CsPt2Bi2 (I4/mmm, #139); GGA-PBE; theoretical band gap Eg 0.0 eV